EuCo2P2 (space group I4/mmm) was studied in r2SCAN, where its interband contribution to ε_2 at 3 eV equals 6.6 and its interband contribution to ε_2 at 5 eV equals 9.0.

La2Au4Ge3Sb (space group P-4m2) was studied in r2SCAN, where its interband contribution to ε_2 at 0.5 eV equals 60, its interband contribution to ε_2 at 0.75 eV equals 42, its interband contribution to ε_2 at 1 eV equals 28, its interband contribution to ε_2 at 1.25 eV equals 31, its interband contribution to ε_2 at 1.5 eV equals 25 and its interband contribution to ε_2 at 2 eV equals 22.